Computed values

NaSr3IrO6 in R-3c, No. 167 by r²SCAN → elastic constant (C11) 178 GPa, elastic constant (C12) 78.5 GPa, elastic constant (C13) 60.0 GPa, elastic constant (C33) 188 GPa, elastic constant (C44) 60.6 GPa, elastic constant (C14) 1.6 GPa